Calculated properties

| Formula | Space group | Theory | Remark | Net magnetic moment [μB per formula unit] |
|---|---|---|---|---|
| tetragonal PtCoCaSi2 | I-4m2 | GGA-PBEsol | - | 0.26 |
| trigonal MgSr2H6 | P-3m1 | r²SCAN | - | 0.00 |
| rhombohedral CsRuP2O8 | R-3 | r²SCAN | - | 0.00 |
| orthorhombic ZnNi2Sm2 | Immm | GGA-PBE | 4f moments left out | 0.00 |
| Li4Ti4Ni5Ge5 | I-4 | r2SCAN+rVV10 | - | 0.00 |
| hexagonal SnCoAg2 | P63/mmc | mTASK | doubtful; another spin order may be lower | 1.61 |
| NiWO4 | I41md | r2SCAN+U | the magnetic order is undecided | 2.00 |
| rhombohedral ZrPbO3 | R3c | r²SCAN | - | 0.00 |